DFT results

HfNbC2 (No. 166), (10-14) slab
functional: the study of adsorption in HSE06+D4 (starting from r2SCAN's structures)
adsorption energy of O by HSE06+D4: 0.15 eV